Computed values

Calculations on WZ indium phosphide (ε_[1-100] = +1.5%, uniaxial) with r2SCAN yield an energy relative to the unstrained cell of 1.688 meV/atom and a uniaxial stress, positive in tension of 1.416 GPa.
With PBEsol, we obtain for La₄Ir₆O₁₉ (I23, cubic) (wavelength: 633, thickness: 10) a mean absorption of a small sphere in water from 400 to 700 nm of 3.9 μm² per μm³, a mean absorption of a small sphere in water from 700 to 1350 nm of 14.0 μm² per μm³ and a mean ε2 of the transitions between bands from 800 to 2500 nm of 8.2.
Calculations on HgCdS2 (P-4m2) (temperature: 300, mass of: Hg, mass: 112.4) with Boltzmann equation in r²SCAN+rVV10, with Hg's mass set to 112.4 yield a mean lattice thermal conductivity at 300 K by the Boltzmann equation in r2SCAN, with one element's mass changed of 1.18 W/(m K), a lattice thermal conductivity in its best direction at 300 K by the Boltzmann equation in r2SCAN, with one element's mass changed of 1.24 W/(m K), a lattice thermal conductivity in its worst direction at 300 K by the Boltzmann equation in r2SCAN, with one element's mass changed of 1.05 W/(m K), a ratio of the best direction's lattice thermal conductivity to the worst's at 300 K by the Boltzmann equation in r2SCAN, with one element's mass changed of 1.18, a mean lattice thermal conductivity with one isotope of each element at 300 K by the Boltzmann equation in r2SCAN, with one element's mass changed of 1.18 W/(m K) and a mean width of the phonons, as a share of their frequency, at 300 K by the Boltzmann equation in r2SCAN, with one element's mass changed of 5.90 %.
Calculations on Na2SiN2 (C2/m) with PBEsol yield a shear modulus (Hill average) of 13.37 GPa, a Young's modulus (Hill average) of 36.25 GPa, a Poisson's ratio (Hill average) of 0.355, a longitudinal speed of sound in a polycrystal of 5.201 km/s, a transverse speed of sound in a polycrystal of 2.463 km/s and an elastic Debye temperature of 331.8 K.
With r2SCAN, we obtain for actinium oxyfluoride(0001) (R-3m, rhombohedral) a surface energy of 0.40 J/m2.
With PBEsol, we obtain for Sc4As3S (Cmmm) an elastic Debye temperature of 451.6 K.
Calculations on ordered Mg₀.₅Cd₀.₅S (P-4m2, tetragonal) (temperature: 300 K) with r2SCAN yield a lattice thermal conductivity of 12 W/(m K), an isotopically pure lattice thermal conductivity of 12 W/(m K), a lattice thermal conductivity in 100 nm grains of 6.1 W/(m K), a lattice thermal diffusivity of 7.7 mm²/s, an isochoric heat capacity of 1.56 MJ/(m³ K) and a heat capacity weighted anharmonic linewidth percent of frequency of 1.3.
Calculations on Ag₂SnSe₃ (Cc, monoclinic) with HSE06 yield a calculated band gap of 0.71 eV. In experiments on Ag2SnSe3 (phase not stated), the band gap is 0.81 eV (293 K, photoelectric gap, photoconductivity).
Calculations on TlDyS2 (R-3m) with HSE06 (remark: 4f levels left out) yield a calculated band gap of 2.05 eV.
Calculations on Na₃Cd₄(107) (Immm, orthorhombic) with r²SCAN+rVV10 (remark: perhaps lowered by a distortion) yield a surface energy of 0.40 J/m2.
With HLE17, we obtain for C₁₆H₈F₂N₂Te₂ (P2₁/c, monoclinic) a calculated band gap of 0.00 eV.
With GFN1-xTB (tight binding), we obtain for Pb₃CdSe₄ (P4/mmm, tetragonal) a volume of 25.8 Å³/atom.
With r2SCAN, we obtain for TiTa6Nb5 (Immm) an elastic constant (C11) of 249 GPa, an elastic constant (C12) of 153 GPa, an elastic constant (C13) of 147 GPa, an elastic constant (C22) of 247 GPa, an elastic constant (C23) of 148 GPa and an elastic constant (C33) of 255 GPa.
With r²SCAN+U, we obtain for CaFe2(P2O7)2 (P-1) a nearest neighbours (P–O) of 1.50 Å, a nearest neighbours (Fe–O) of 1.94 Å and a nearest neighbours (Ca–O) of 2.39 Å.
With r2SCAN, we obtain for Ba₂Fe₄CP₃ (Amm2, orthorhombic) a nearest neighbours (Fe–C) of 1.96 Å, a nearest neighbours (Fe–P) of 2.26 Å and a nearest neighbours (Ba–P) of 3.24 Å.
Calculations on CaY2Al6 (P6/mmm) with r2SCAN (remark: metallic, and in good metals electrons carry most of the heat) yield a bulk over shear modulus of 1.17, a longitudinal sound speed of 6.69 km/s, a transverse sound speed of 4.23 km/s, a mean sound speed of 4.65 km/s, a Debye temperature of 499 K and a minimum lattice thermal conductivity of 1.1 W/(m K).